r2SCAN predicts that orthorhombic AgCuZn2 [Pmm2, no. 25] has a unit-cell volume (4 atoms) of 56.31 Å³. BLYP predicts that Bi4GeTe7 [P-3m1] (remark: it relaxed far from the starting structure) has a unit-cell volume (12 atoms) of 679.6 Å³. PBE+D3(BJ) gives monoclinic TiSnS4 [C2/m, no. 12] a unit-cell volume of 488.9 Å³, a number of atoms in the cell of 24 and a volume per atom of 20.37 Å³. r2SCAN gives rhombohedral IrCu [R-3m, no. 166] a unit-cell volume (hexagonal axes) of 78.66 Å³ and a number of atoms in the cell of 6. r2SCAN gives Ba2YInTe5 [Cmc21] a unit-cell volume (Z = 4) of 1346 Å³. r2SCAN gives rhombohedral Ga6O [R-3m, no. 166] a unit-cell volume (hexagonal axes) of 857.0 Å³, a number of formula units Z of 6 and a volume per atom of 20.41 Å³. PBEsol predicts that Cs2CdZnF6 [I4/mmm] has a unit-cell volume of 324.5 Å³ and a number of atoms in the cell of 20. r2SCAN predicts that monoclinic Ca2IrZn2 [C2/m, no. 12] has a unit-cell volume (20 atoms) of 447.4 Å³. r2SCAN+D3(BJ)-ATM gives tetragonal TiAu2 [I4/mmm, no. 139] a unit-cell volume (6 atoms) of 100.4 Å³. r2SCAN+rVV10 predicts that triclinic Na4Ge2Se5 [P-1, no. 2] has a unit-cell volume (Z = 2) of 541.0 Å³. r2SCAN gives orthorhombic Hf2V3W4 [Immm, no. 71] a unit-cell volume of 291.2 Å³ and a number of formula units Z of 2. PBE predicts that triclinic Gd4LuSc3O12 [P-1, no. 2] has a unit-cell volume (Z = 1) of 261.7 Å³. PBEsol gives tetragonal HfV2N [P4/nmm, no. 129] a unit-cell volume of 100.0 Å³ and a number of formula units Z of 2. r2SCAN+rVV10 predicts that tetragonal Fe7Pt [I4/mmm, no. 139] has a unit-cell volume (16 atoms) of 195.1 Å³. MS-PBEl predicts that tetragonal ZrZn2Sb [I-4m2, no. 119] has a unit-cell volume of 147.3 Å³, a number of formula units Z of 2 and a volume per atom of 18.42 Å³. HSE06 predicts that tetragonal BeCdGe2Sb4 [I-4, no. 82] has a unit-cell volume (Z = 2) of 451.7 Å³. r2SCAN+rVV10 gives hexagonal AlBAs2 [P-6m2, no. 187] (remark: doubtful: it relaxed to a cell whose proportions differ from the given one's by over 8%) a unit-cell volume of 92.41 Å³ and a number of formula units Z of 1. vdW-DF2 gives triclinic Li2AgAuAs4 [P1, no. 1] a unit-cell volume (Z = 1) of 186.1 Å³. HISS predicts that Nb3VMo2Si4 [Amm2] has a unit-cell volume (20 atoms) of 290.9 Å³. PBEsol gives rock-salt PbTe a unit-cell volume (Z = 4) of 267.5 Å³. r2SCAN predicts that orthorhombic Zr3TiVN5 [Imm2, no. 44] (remark: not the ground state) has a unit-cell volume (Z = 2) of 223.3 Å³. r2SCAN gives trigonal LiBiF6 [P312, no. 149] a unit-cell volume (8 atoms) of 103.0 Å³. PET-OMAD-S (machine-learned potential) gives NbP [P-6m2] a unit-cell volume of 31.07 Å³, a number of atoms in the cell of 2 and a volume per atom of 15.54 Å³. PET-MAD-S 1.6 (machine-learned potential) predicts that tetragonal Pb3C2Ge [I-4m2, no. 119] has a unit-cell volume (12 atoms) of 275.3 Å³ and a volume per atom of 22.94 Å³.